Calculated properties

| crystal | symmetry | method | mass density [g/cc] | avg. NN distance r_NN [Å] | lattice parameter along the a axis [Å] | lattice constant b [Å] | c-axis lattice parameter [Å] | angle between the a and c axes of the conventional cell [deg] |
|---|---|---|---|---|---|---|---|---|
| ordered HgSi0.5Ge0.5S | Pc, No. 7 | DFT-PBEsol | 7.290 | 2.551 | 6.226 | 7.335 | 6.188 | 114.1 |